DFT results

At the r2SCAN level, a Ru2Si contact on α-Ga2O3(0001) shows an interface energy of 1.43 J/m².
According to r2SCAN, V on BP(001) has an interface energy of 0.571 J/m².
According to r2SCAN, a TaIr3 contact on GaAs(100) has an interface energy of 1.12 J/m².
According to r2SCAN, V2Ga5 on O-terminated diamond(111) has an interface energy of -3.97 J/m².
According to r2SCAN, a Pt2Ga3 contact on O-terminated diamond(110) has an interface energy of 0.51 J/m².
According to r2SCAN, NbRh3 on AlGaN2(10-10) has an interface energy of 2.10 J/m².
At the r2SCAN level, a Nb4N5 contact on GaAs(100) shows an interface energy of 1.58 J/m².
According to r2SCAN, a WSi2 contact on AlP(001) has an interface energy of 2.04 J/m².